Computed values

When a (101)-oriented CuGa2Te4 surface in I-42m (d_slab = 10.3 Å) is calculated with vdW-DF-cx, the work function is 5.03 eV.

When a (310)-oriented Sr3Ta4O12 surface in Im-3 (terminated by 2 O over 2 O and Sr2Ta2O2) is calculated with r²SCAN, the work function is 3.08 eV.

When a (010)-oriented Fe2Pt3Al surface in Cmmm (d_slab = 5.8 Å) is calculated with HSE06, the work function is 4.74 eV.

When the (010) surface of Ba3GaO in Pnma (ending in half a plane of Ba over BaGa) is calculated with r2SCAN+rVV10, the work function is 2.23 eV.

We ran HSE06 on a (101) film of CoIn2 (thickness: approx. 8 Å) (remark: doubtful: the cells may be in different spin or electronic states, so their differences needn't come from the stated change) and found that its work function is 4.26 eV.

We ran r²SCAN on a (110)-oriented MnCo surface in Pm-3m and found that its work function is 4.35 eV.

When a (10-12)-oriented LiPdSb surface in P6_3/mmc is calculated with PBEsol, the work function is 4.30 eV.

We ran r²SCAN on a (100) film of Sc2PdSi2 (film thickness ~13 Å, plane indexed on the ordered lattice, Zr replacing the outermost Sc atoms) and found that its work function is 3.74 eV.

We ran HSE06 on a (10-10)-oriented SrMgAl4 surface in P6/mmm (d_slab = 16.1 Å) and found that its work function is 4.02 eV.

When a (001)-oriented Zr4BN2 surface in Cmcm (terminated by ZrB over Zr) is calculated with r²SCAN, the work function is 2.85 eV.

We ran r²SCAN on a (100)-oriented Ba5Sr4In4 surface in I4/m (terminated by half a plane of Ba over BaSrIn) and found that its work function is 2.39 eV.

We ran r²SCAN on a (100)-oriented TiNbC2 surface in P4/mmm (terminated by half a plane of NbC over TiC) and found that its work function is 3.50 eV.

When a (100)-oriented LaRhNiSi2 surface in I-4m2 (d_slab = 4.1 Å) is calculated with r²SCAN, the work function is 3.83 eV.

When a (110)-oriented L12 Pd3Sn surface in Pm-3m (terminated by 2 Pd over PdSn) is calculated with r²SCAN, the work function is 4.26 eV.

We ran LDA on a sheet of WReS4 and found that its work function is 4.57 eV.

We ran r2SCAN+SOC on the (110) surface of AgInBi in F-43m (12.0 Å film) and found that its work function is 4.18 eV.

When a (20-1)-oriented Ni2Rh3 surface in C2/m is calculated with r²SCAN, the work function is 4.63 eV.

We ran r²SCAN on a (100)-oriented TiIrGe surface in Pnma and found that its work function is 3.56 eV.

We ran r²SCAN on the (110) surface of Mn5GeB2 in I4/mcm (ending in half a plane of B over Mn4B2) and found that its work function is 4.30 eV.

When a sheet of GeSbTe3 in P2_1/m (2 monolayers) is calculated with rVV10, the work function is 5.16 eV.

We ran HSE06 on a (001)-oriented W4AlSe8 surface in F-43m (d_slab = 15.2 Å) and found that its work function is 4.67 eV.

When a (100)-oriented Ta5AlSb2 surface in I4/mcm is calculated with PBEsol, the work function is 4.25 eV.

When the (10-11) surface of LiDySn in P63mc (ending in half a plane of Li over 2 Sn and LiDy4) is calculated with r²SCAN, the work function is 3.60 eV.

We ran r²SCAN on the (100) surface of CuZr4S8 in F-43m and found that its work function is 4.60 eV.